DFT results

r2SCAN gives NaTlTiO₃ (C2/c) a Ti–O nearest-neighbor distance of 1.78 angstrom, a Na–O nearest-neighbor distance of 2.32 angstrom and a Tl–O nearest-neighbor distance of 2.80 angstrom.
r2SCAN gives ScTiGe (P4/nmm) a Ti–Ge nearest-neighbor distance of 2.74 angstrom and a Sc–Ge nearest-neighbor distance of 2.83 angstrom.